Simulation summary

At the r2SCAN meta-GGA level, Sn4Zn3CaO12 (space group Im-3) shows an energy above hull of 73 meV/atom, a cohesive energy of 4.56 eV/atom, a density of 6.52 g/cm³ and a formation energy with spin-orbit coupling of -1.879 eV/atom.
According to r²SCAN+rVV10, IrIn5 (space group I4/mcm) has a volume of 22.2 Å³/atom.
According to r2SCAN meta-GGA, Pd2Ag8Au (space group C2/m) has a states at the Fermi level per eV per atom of its element (Pd 4d) of 0.29, a states at the Fermi level per eV per atom of its element (Ag 4d) of 0.043 and a states at the Fermi level per eV per atom of its element (Au 5d) of 0.055.
At the r2SCAN meta-GGA level, PbPdY (space group P-62m) shows an absorption of a small sphere in water (400 to 700 nm) of 14 μm²/μm³ and an absorption of a small sphere in water (700 to 1350 nm) of 3.5 μm²/μm³.